* BeB2C2 (Pmmn): DFT (r2SCAN) magnetic moment per formula unit 0.00 μB
* Lu2SiO5 (P21/c): DFT (r2SCAN) magnetic moment per formula unit 0.00 μB
* Ba2ZnTeO6 (R-3m): DFT (r2SCAN) magnetic moment per formula unit 0.00 μB
* KCu2Ge (R-3m): DFT (r2SCAN) magnetic moment per formula unit 0.00 μB
* Sc3TiCu4 (P4/mmm): DFT (r2SCAN) (remark: other calculations of this phase find no net moment) magnetic moment per formula unit 1.04 μB
* Fe2Co2Al7 (C2/m): hybrid DFT (HSE06) magnetic moment per formula unit 5.93 μB
* LiY4Sn4 (P2_1/c): DFT (PBE) magnetic moment per formula unit 0.00 μB
* Sr2TiRuO6 (P4/mbm): DFT (PBE) magnetic moment per formula unit 1.75 μB
* DyPtAuIn (R-3m): DFT (PBE) (remark: 4f moments left out) magnetic moment per formula unit 0.00 μB
* beta-BaZr(PO4)2: r2SCAN+rVV10 magnetic moment per formula unit 0.00 μB
* LaTh2PS4 (Pna2_1): r2SCAN+rVV10 magnetic moment per formula unit 0.00 μB
* Cu3UO4 (I4/mmm): TASK (remark: another spin order may be lower) magnetic moment per formula unit 1.00 μB
* Ti2OsIr (P4/mmm): DFT (r2SCAN) magnetic moment per formula unit 0.00 μB
* MgB2C2 (P-3m1): DFT (r2SCAN) magnetic moment per formula unit 0.00 μB
* Na7Co2O6 (C2/c): optB88-vdW (remark: in its own antiferromagnetic order) magnetic moment per formula unit 0.00 μB
* WCo4Pt (F-43m): hybrid DFT (HSE06) (remark: another spin order may be lower) magnetic moment per formula unit 5.81 μB